Calculated properties

LaSn$_2$Sb (P4/mmm); r²SCAN+rVV10; colour CIELAB (L*) 85; colour CIELAB (a*) 0.00; colour CIELAB (b*) 3; colour CIELAB (C*) 3
Mo3Al2GeSi3 (C2); r²SCAN; colour CIELAB (L*) 74; colour CIELAB (a*) 1; colour CIELAB (b*) 0.00; colour CIELAB (C*) 1
MgInSi (P2$_1$/m); r²SCAN; colour CIELAB (L*) 79; colour CIELAB (a*) 3; colour CIELAB (b*) -2; colour CIELAB (C*) 4
Cu$_6$Zn$_2$Sn (C2/m); r²SCAN; colour CIELAB (L*) 87; colour CIELAB (a*) 1; colour CIELAB (b*) 5; colour CIELAB (C*) 5
Ta3WRu (Cmcm); r²SCAN; colour CIELAB (L*) 83; colour CIELAB (a*) 0.00; colour CIELAB (b*) 1; colour CIELAB (C*) 1
Ir7Si (Fm-3m); r²SCAN; colour CIELAB (L*) 85; colour CIELAB (a*) 1; colour CIELAB (b*) -2; colour CIELAB (C*) 2
La$_2$Pd$_4$Sn$_3$ (Cmce); r²SCAN; colour CIELAB (L*) 76; colour CIELAB (a*) 1; colour CIELAB (b*) 6; colour CIELAB (C*) 6
Sr$_2$AgBi$_2$ (C2/m); r²SCAN+rVV10; colour CIELAB (L*) 71; colour CIELAB (a*) 2; colour CIELAB (b*) 5; colour CIELAB (C*) 6
AgCo$_2$Te$_4$ (Fd-3m); r²SCAN; colour CIELAB (L*) 72; colour CIELAB (a*) 2; colour CIELAB (b*) 1; colour CIELAB (C*) 2
HfMoAg (P4/nmm); r²SCAN; colour CIELAB (L*) 80; colour CIELAB (a*) -2; colour CIELAB (b*) -1; colour CIELAB (C*) 2
Sr3Pd4Sb4 (Immm); r²SCAN+rVV10; colour CIELAB (L*) 69; colour CIELAB (a*) 2; colour CIELAB (b*) 6; colour CIELAB (C*) 7
Y$_2$Ni$_2$In$_3$ (C2/m); r²SCAN; colour CIELAB (L*) 78; colour CIELAB (a*) 0.00; colour CIELAB (b*) 5; colour CIELAB (C*) 5
Fe4Ga (I4/m); r²SCAN; colour CIELAB (L*) 78; colour CIELAB (a*) 0.00; colour CIELAB (b*) 1; colour CIELAB (C*) 1
BaMg$_9$Ag$_2$ (I4$_1$/amd); r²SCAN; colour CIELAB (L*) 88; colour CIELAB (a*) 2; colour CIELAB (b*) -1; colour CIELAB (C*) 2
ErRuGa$_3$ (Pm-3m); r²SCAN; colour CIELAB (L*) 78; colour CIELAB (a*) -1; colour CIELAB (b*) 3; colour CIELAB (C*) 4
Pd$_{15}$Cu$_4$Au (P4/mmm); r²SCAN; colour CIELAB (L*) 85; colour CIELAB (a*) 1; colour CIELAB (b*) 2; colour CIELAB (C*) 3
Sr3Ca4Sn3N2 (Cmmm); r²SCAN; colour CIELAB (L*) 67; colour CIELAB (a*) -1; colour CIELAB (b*) 1; colour CIELAB (C*) 1
RhPt$_2$Zn$_3$ (P4/mmm); r²SCAN; colour CIELAB (L*) 81; colour CIELAB (a*) -3; colour CIELAB (b*) 6; colour CIELAB (C*) 7
TiTe3 (P21/m); r²SCAN+rVV10; colour CIELAB (L*) 74; colour CIELAB (a*) -2; colour CIELAB (b*) -5; colour CIELAB (C*) 6
PtGaSn (F-43m); r²SCAN; colour CIELAB (L*) 76; colour CIELAB (a*) 3; colour CIELAB (b*) -4; colour CIELAB (C*) 5
ZrNiRuGa (F-43m); r²SCAN; colour CIELAB (L*) 74; colour CIELAB (a*) 1; colour CIELAB (b*) -3; colour CIELAB (C*) 3
Mg$_2$Pt$_9$Ga (P4/mmm); r²SCAN; colour CIELAB (L*) 84; colour CIELAB (a*) -6; colour CIELAB (b*) -1; colour CIELAB (C*) 6
Ge$_5$Te$_6$ (C2/m); r²SCAN+rVV10; colour CIELAB (L*) 85; colour CIELAB (a*) 0.00; colour CIELAB (b*) -1; colour CIELAB (C*) 1
TbMgNi (Cmcm); r²SCAN; colour CIELAB (L*) 83; colour CIELAB (a*) 1; colour CIELAB (b*) 2; colour CIELAB (C*) 3